Simulation summary

Compound	Space group	Functional	Remark	Net magnetic moment per formula unit [μB]
Cs2MnFeC6N6	Fm-3m	vdW-DF-cx	-	5.00
triclinic Pt4Co3NiGa4	P-1	DFT-PBEsol	another spin order may be lower	3.42
AlICl4	C2/c	DFT-r2SCAN	-	0.00
trigonal Si2As2Te5	P-3m1	r2SCAN+D4	-	0.00